Crystal; Symmetry; Theory; Remark; Result
cubic Al₃BN₄; P4̄3m, No. 215; PET-OMat-S (machine-learned potential); -; "unit cell volume (Z = 1) 75.15 Å³; volume per atom 9.394 Å³"
tetragonal IrZnB; P4/nmm, No. 129; DFT-r2SCAN; -; "unit cell volume (6 atoms) 69.00 Å³; volume per atom 11.50 Å³"
ceria (CeO2); Fm-3m; MS2; -; "conventional cell volume 158.7 Å³; number of atoms in the cell 12"
tetragonal VIrGe; P4̄2m, No. 111; DFT-HSE06; -; "unit-cell volume 195.7 Å³; number of formula units Z 4"
monoclinic LiAg₂TaO₄; C2/c, No. 15; DFT-PBE; -; "volume of the unit cell 426.6 Å³; number of formula units Z 4; volume per atom 13.33 Å³"
TiAgInSn; Pmmm; DFT-PBEsol; -; volume of the conventional unit cell (4 atoms) 76.21 Å³
tetragonal KScO₂; I4̄2d, No. 122; DFT-r2SCAN; -; cell volume (16 atoms) 283.0 Å³
monoclinic NaZn₂AlSeS₃; Cm, No. 8; PET-MAD-S 1.6 (machine-learned potential); -; "unit-cell volume 349.7 Å³; number of atoms in the cell 16"
SnSi3O8; Cmmm; DFT-PBEsol; -; conventional cell volume (24 atoms) 214.3 Å³
tetragonal BeSnS₂; P4̄m2, No. 115; DFT-r2SCAN; -; volume of the unit cell (Z = 1) 86.38 Å³
trigonal TaNbTe₂S₂; P3̄m1, No. 164; optB86b-vdW; -; "cell volume 270.7 Å³; number of formula units Z 2"
trigonal BaZnO₂; P3₁21, No. 152; DFT (LDA); -; "unit cell volume 193.1 Å³; number of atoms in the cell 12; volume per atom 16.09 Å³"
CuSn4; Ccce; PET-MAD-S 1.6 (machine-learned potential); doubtful; "unit-cell volume 498.6 Å³; number of atoms in the cell 20"
YInN2; P4/nmm; DFT-PBE; -; volume of the conventional unit cell (Z = 2) 111.7 Å³
monoclinic NaGdTiGeO₆; P2₁, No. 4; r²SCAN+U; -; "conventional cell volume 215.2 Å³; number of formula units Z 2"
orthorhombic NaCaClBr₂; Cmcm, No. 63; DFT-PBEsol; -; "unit-cell volume (20 atoms) 541.2 Å³; volume per atom 27.06 Å³"
monoclinic Na₂TiNi₂S₄; C2/m, No. 12; SevenNet-0 (machine-learned potential); -; "unit cell volume 303.7 Å³; number of atoms in the cell 18; volume per atom 16.87 Å³"
GeSi3O8; C2; DFT-PBEsol; -; "unit cell volume 351.5 Å³; number of atoms in the cell 24"
tetragonal SrMg₂Ag₄; I4/mmm, No. 139; DFT-PBEsol; -; "volume of the conventional unit cell (Z = 2) 288.9 Å³; volume per atom 20.64 Å³"
monoclinic Sn₈S₃Se₅; C2/m, No. 12; PW91; -; "unit cell volume 873.0 Å³; number of formula units Z 2; volume per atom 27.28 Å³"
cubic BeY₃PS₄; P4̄3m, No. 215; DFT-PBE; -; "unit cell volume 202.7 Å³; number of formula units Z 1"
monoclinic GaAlIn₂As₄; P2/m, No. 10; DFT-HSE06; -; "volume of the conventional unit cell 174.2 Å³; number of formula units Z 1"
monoclinic Rb₂H₂Se; C2/c, No. 15; DFT-PBEsol; -; unit cell volume (Z = 4) 501.0 Å³
hexagonal Mg₃CdB₈; P6/mmm, No. 191; DFT-HSE06; -; "unit cell volume 118.6 Å³; number of formula units Z 1"
orthorhombic La₂AsSe; Fmmm, No. 69; BEEF-vdW; -; "volume of the unit cell 1886 Å³; number of formula units Z 16"
tetragonal CsLiZnO₂; I4̄m2, No. 119; r²SCAN+D3(BJ)-ATM; -; cell volume (Z = 2) 150.0 Å³
LiAgF2; R-3m; PBE+D3; -; unit-cell volume (hexagonal axes, Z = 3) 147.8 Å³
orthorhombic Nb₈Co₃Cu; C222, No. 21; PET-OMat-S (machine-learned potential); -; "unit cell volume 379.2 Å³; number of atoms in the cell 24"
monoclinic Nb₇S₁₂; C2/m, No. 12; r²SCAN+rVV10; -; conventional cell volume (Z = 2) 715.9 Å³
orthorhombic ZnSnF₄; Pnna, No. 52; r²SCAN+rVV10; -; "cell volume 324.7 Å³; number of atoms in the cell 24; volume per atom 13.53 Å³"
tetragonal CoPtNiCuAl₄; I4mm, No. 107; DFT-PBEsol; -; conventional cell volume (32 atoms) 402.2 Å³
rhombohedral HfSi₅C₆; R3, No. 146; DFT-PBE; -; "cell volume (hexagonal axes) 406.3 Å³; number of atoms in the cell 36"